DFT results

La2RhCu in P21/m, no. 11; DFT-r2SCAN (remark: metallic, and in good metals electrons carry most of the heat); bulk over shear modulus 5.27; longitudinal sound speed 3.20 km/s; transverse sound speed 1.25 km/s; mean sound speed 1.41 km/s; Debye temperature 145 K; minimum lattice thermal conductivity 0.38 W/(m K)
AgTa2F12 in P-1; r²SCAN+rVV10; bulk over shear modulus 2.25; longitudinal sound speed 2.47 km/s; transverse sound speed 1.31 km/s; mean sound speed 1.46 km/s; Debye temperature 181 K; minimum lattice thermal conductivity 0.49 W/(m K)